When Rb$_2$CuAuIBr$_5$ (Fmm2, no. 42) is calculated with PBE0 (remark: doubtful: it includes the strain energy of another functional's geometry), the mixing enthalpy with respect to I4/mmm Rb$_2$CuAuI$_6$ and I4/mmm Rb$_2$CuAuBr$_6$ is -0.699 meV atom⁻¹.